First-principles data

Within HSE06 with spin–orbit coupling, the junction between AlGaAs (Al content 31.25%) and AlGaAs (Al content 93.75%), coherently strained to (001)-oriented GaAs is found to have a conduction-band edge of Al0.9375Ga0.0625As above that of Al0.3125Ga0.6875As of -0.117 eV, a valence-band edge of Al0.3125Ga0.6875As above that of Al0.9375Ga0.0625As of 0.367 eV, a calculated band gap of Al0.3125Ga0.6875As of 1.718 eV and a calculated band gap of Al0.9375Ga0.0625As of 1.968 eV.
Zr5Fe2Bi intermetallic in I4/mcm was studied in DFT-r2SCAN, where its EFG tensor eigenvalue Vzz for Fe equals 4.33 ×10²¹ V/m², its Fe quadrupolar asymmetry parameter ηQ equals 0.21, its EFG tensor eigenvalue Vzz for Bi equals 12.3 ×10²¹ V/m², its Bi quadrupolar asymmetry parameter ηQ equals 0.09, its absolute value of the nuclear quadrupole coupling constant of bismuth equals 125 MHz and its position of the highest-frequency peak in the bismuth NQR spectrum equals 20.9 MHz.
Within DFT-r2SCAN, Pt2ZnGa in P4/mmm is found to have an unscreened free-carrier plasma energy ħω_p of 7.47 eV, a lowest of the three principal unscreened plasma energies of 6.16 eV, a lowest plasmon frequency of 16.14 eV, a LSPR quality factor −ε′/ε″ (λ = 633 nm) of 0.26, a percentage of solar radiation absorbed by an opaque slab of 37 % and a daylight transmittance of a 10 nm film of 39 %.
Within r2SCAN+rVV10, barium gadolinium silver sulfide (BaGdAgS3) in Cmcm is found to have an effective mass of electrons of 0.81 m_e.
A neutral Y-on-W antisite in YWN3 in R3c (40-atom cell, from the pure elements) was studied in DFT-HSE06 (remark: doubtful: it includes the strain energy of another functional's geometry), where its ΔEf equals 3.68 eV.
Si-Zn-O glass (cation ratio Si:Zn = 69:31) was studied in r2SCAN with HSE06's shift (remark: a learned potential made the glass), where its calculated optical band gap Eg from the Tauc plot equals 4.674 eV and its index of refraction at 633 nm equals 1.568.
lutetium yttrium oxide (Lu5Y3O12) in I212121 was studied in DFT-r2SCAN, where its specific heat cv at 298 K equals 0.302 J/g·K.
CdRbAsO4 in R-3 was studied in DFT-r2SCAN, where its V/N equals 17.8 Å³/atom.
Mg2SbSe in R-3m was studied in DFT-r2SCAN, where its per-atom electron population of the occupied Sb(5s) states equals 1.9, its EF-referenced center of mass of the occupied Sb 5s partial DOS equals -9.25 eV, its per-atom electron population of the occupied Sb(5p) states equals 4.3, its EF-referenced center of mass of the occupied Sb 5p partial DOS equals -2.40 eV, its per-atom electron population of the occupied Se(4p) states equals 5.4 and its EF-referenced center of mass of the occupied Se 4p partial DOS equals -3.89 eV.
A F-on-O substitution (F_{O}) in Rb2SbB3O8 in P21/c (Wyckoff site 4e at 0.05, 0.65, 0.71, growth conditions giving the lowest defect formation energy) was studied in r2SCAN with HSE06 band edges, where its formation energy with the Fermi level at midgap equals 0.56 eV.
LaBO3 in Pnma was studied in DFT-r2SCAN (remark: without LO-TO splitting), where its highest-frequency Γ mode without LO–TO splitting equals 1377 cm^-1.
BiScB2O6 in R-3 was studied in DFT-r2SCAN, where its average second-order on-site IFC of Bi atoms equals 156 N/m, its average second-order on-site IFC of Sc atoms equals 243 N/m, its average second-order on-site IFC of B atoms equals 603 N/m and its average second-order on-site IFC of O atoms equals 303 N/m.
CuY2Ge2O8 in Cm was studied in DFT-r2SCAN, where its hydrostatic pressure coefficient of the energy gap equals -33.8 meV/GPa, its calculated volumetric deformation potential of the energy gap equals 3.18 eV, its relative change in magnetic moment per unit volumetric strain, (dM/M)/(dV/V) equals 0.19 and its bulk modulus B equals 94.2 GPa.
cesium rubidium selenide (Cs3RbSe2) in Fmmm was studied in DFT-PBEsol, where its effective mass of electrons equals 0.32 m_e.
La2FeRhSi4 in Amm2 was studied in DFT-r2SCAN, where its bulk modulus B equals 102 GPa.
C6H4F2 in P21/c was studied in r2SCAN+rVV10, where its ΔHf equals -0.35 eV atom⁻¹.
CaSO4 in P6222 was studied in DFT-r2SCAN, where its ΔHf equals -2.38 eV atom⁻¹. Experimentally, it has a formation enthalpy of -339.21 kcal/mol, or -2.4516 eV/atom (soluble, β).
cesium iridium oxide (Cs4IrO4) in C2/m was studied in r2SCAN and HSE06, where its maximum polar LO phonon wavenumber equals 644 cm^-1.
TlSrB2O6 in R-3 was studied in DFT-HSE06 (remark: without LO-TO splitting), where its highest-frequency Γ mode without LO–TO splitting equals 1260 cm^-1.
lanthanum iridium oxide (La3IrO7) in Cmcm was studied in PBEsol+U (remark: has imaginary modes; without LO-TO splitting), where its highest-frequency Γ mode without LO–TO splitting equals 665 cm^-1.
Within DFT-HSE06, Ru2CoNi2 intermetallic in C2/m (remark: doubtful: the cell isn't fully relaxed) is found to have a calculated Eg of 0.00 eV.
Within DFT-r2SCAN, MgYScPd2 intermetallic in I-4m2 is found to have a lowest optical phonon frequency at Γ (imaginary shown as negative) of 76.12 cm^-1.
Within DFT-r2SCAN, hafnium antimonide (Hf2Sb) in I4/mmm is found to have an AFM–PM transition temperature TN of 84 K, a mean-field ordering temperature of 97 K and a spin-wave bandwidth of 312 meV.
Within DFT-r2SCAN, CuAu2Zn in I-4m2 is found to have a lightness in the CIE L*a*b* color space of 87, a CIE a* of 7, a yellowness (b*) of 21 and a C* of 22.
P-type transport in hafnium zirconium oxide (HfZr3O8) in P-1 was studied in r2SCAN with spin–orbit coupling, where its thermoelectric power at 300 K and a carrier density of 1e+18 cm⁻³ equals 685 uV/K, its thermoelectric power at 300 K and a carrier density of 1e+19 cm⁻³ equals 487 uV/K, its thermoelectric power at 300 K and a carrier density of 1e+20 cm⁻³ equals 292 uV/K and its thermoelectric power at 300 K and a carrier density of 1e+21 cm⁻³ equals 105 uV/K.
Ba2Sb2O7 in Imma was studied in DFT-r2SCAN, where its total magnetic moment per atom equals 0.00 μB per atom.
Within DFT-r2SCAN, SrMg4Ge2 in P42/mnm is found to have a total magnetic moment per atom of 0.00 μB per atom.
Within DFT-r2SCAN, CuCaTeO5 in C2/c is found to have a hydrostatic pressure coefficient of the energy gap of 32.9 meV/GPa, a calculated volumetric deformation potential of the energy gap of -3.41 eV, a calculated hydrostatic deformation potential of the lowest direct gap (dE/d ln V) of -3.13 eV, a relative change in magnetic moment per unit volumetric strain, (dM/M)/(dV/V) of -0.12 and a bulk modulus B of 104 GPa.
Within r2SCAN+rVV10, cesium platinum selenide (CsPt2Se3) in R-3m is found to have a Cs root mean square displacement (1D RMSD) at 298 K of 0.160 angstrom, a Pt root mean square displacement (1D RMSD) at 298 K of 0.108 angstrom and a Se root mean square displacement (1D RMSD) at 298 K of 0.116 angstrom.
lithium indium gallium telluride (Li2InGaTe4) in I-42m was studied in DFT-PBEsol, where its ΔHf equals -0.56 eV atom⁻¹.
Within r2SCAN+rVV10, barium palladium antimonide (Ba2PdSb2) in C2/m is found to have a shear modulus of 21.3 GPa, a Young's modulus of 54.9 GPa, a Poisson ratio of 0.29, a ρ of 6.20 g/cm3, a bulk modulus B of 43.3 GPa and an AU of 0.23.
Sr3Pd4Sn4 intermetallic in C2/m was studied in DFT-r2SCAN, where its ρλ along the worst axis equals 53.8 ×10⁻¹⁶ Ω m².